Simulation summary

high-temperature clinoenstatite (MgSiO3), T/K = 600 by DFT (r2SCAN) → lattice thermal conductivity along the a axis within a single 100 nm grain 3.1 W/(m·K), b-axis κph within one 100 nm crystallite 2.6 W/(m·K), lattice contribution to the thermal conductivity along c within one grain of size 100 nm 5.5 W/(m·K)
Zr4Bi3 (I-43d), neutral Zr interstitial, 28-atom cell, Zr-rich by DFT (r2SCAN) → E_f 2.58 eV
AgNi(SO4)2 (P-1, no. 2) by DFT (r2SCAN) → total magnetic moment per atom 0.08 μB per atom
GdPtP (P-6m2) by DFT (r2SCAN) → K0 134 GPa
LaCo4Ge6 (I-42m, no. 121) by DFT (r2SCAN) → CIELAB lightness L* 77, color coordinate a* 1, b* coordinate in CIELAB colour space 1, CIELAB chroma 2
SrMg4Ga (Cmcm, no. 63) by DFT (r2SCAN) → electric field gradient Vzz at Sr 3.70 ×10²¹ V/m², ηQ(Sr) 0.32, magnitude of the Sr quadrupole coupling constant 27.3 MHz, frequency of the uppermost Sr NQR line 4.51 MHz, electric field gradient Vzz at Ga -2.35 ×10²¹ V/m², ηQ(Ga) 0.44
VW2S4 (C2/m) by MACE-MPA-0 (machine-learned potential) → volume per atom 15.9 Å³ per atom
MgCdSe2 (R-3m, no. 166) by PBEsol+D3(BJ) → calculated Eg (direct) 0.803 eV
HfCoRh2 (P4/mmm) by r2SCAN with spin–orbit coupling → total spin magnetisation (μ₀M_spin) 0.48 T
1T-TiSe2 by r2SCAN+rVV10 → density of states within about 0.2 eV of the Fermi energy 0.229 states/eV per atom, average vF 3.235 10⁵ m/s
Na4Cr2O8·3H2O (Fdd2) by DFT (r2SCAN) → first-neighbor distance r(O–H) 0.97 Å, first-neighbor distance r(Cr–O) 1.63 Å, first-neighbor distance r(Na–O) 2.30 Å
LuCuMgAs2 (P3m1, no. 156) by DFT (PBEsol) → formation energy from the elements -0.76 eV/atom